Simulation summary

Formula, Symmetry, Functional, Result
RuNiGeSi, #99, LAK, volume of the conventional unit cell (Z = 1) 51.47 Å³; volume per atom 12.87 Å³
BaAuMg₂Si, #107, HSE06, unit cell volume 245.8 Å³; number of formula units Z 2
TlAgS, #187, MACE-MPA-0 (machine-learned potential), unit cell volume (3 atoms) 77.30 Å³
W9C, C2/m, r²SCAN, unit cell volume (160 atoms) 2371 Å³
Mg₂Hf₇Os₃Rh₆, #164, PBE, volume of the conventional unit cell 305.5 Å³; number of formula units Z 1
cubic perovskite NaNbO₃, -, WC, unit cell volume 61.05 Å³; number of formula units Z 1
Li₂NbOsO₆, #146, SevenNet-0 (machine-learned potential), unit-cell volume (hexagonal axes) 321.6 Å³; number of atoms in the cell 30
GaSeTe, #1, HSE06, volume of the conventional unit cell 170.7 Å³; number of formula units Z 2; volume per atom 28.46 Å³